Q: What does r2SCAN meta-GGA give for tetragonal PrMnO$_{4}$ (No. 141)?
A: The bulk modulus is 121 GPa.

Task: estimate the r2SCAN+rVV10 with HSE06 band edges result for a vacancy on the Al sublattice in tetragonal BaAl$_{2}$Te$_{4}$ (No. 125) (2d position, fractional coordinates 0.75, 0.25, 0.5, optimal growth conditions for forming this defect).
Answer: midgap formation energy 2.06 eV

Task: estimate the r2SCAN+rVV10 result for monoclinic Rb$_{2}$KNpSe$_{4}$ (No. 10).
Answer: electron effective mass along b 1.6 m_e and m$_{e}$* along [10$\bar{1}$] 3.2 m_e

Q: What does HSE06 + SOC give for 1T-TiSe$_{2}$?
A: The intrinsic electrical conductivity in the a direction divided by the relaxation time at 300 K is 34 ×10¹⁸ per Ω m s, the intrinsic electrical conductivity in the a direction divided by the relaxation time at 600 K is 41 ×10¹⁸ per Ω m s, the intrinsic electrical conductivity in the a direction divided by the relaxation time at 900 K is 49 ×10¹⁸ per Ω m s, the ratio of c-axis electrical conductivity to relaxation time at 300 K without doping is 2.9 ×10¹⁸ per Ω m s, the ratio of c-axis electrical conductivity to relaxation time at 600 K without doping is 3.3 ×10¹⁸ per Ω m s and the ratio of c-axis electrical conductivity to relaxation time at 900 K without doping is 4.3 ×10¹⁸ per Ω m s.